With DFT-r2SCAN, we obtain for Ti4Mn3Au (P4/mmm) a Curie temperature of 632 K, a mean field temperature of 927 K and a Curie Weiss temperature of 926 K.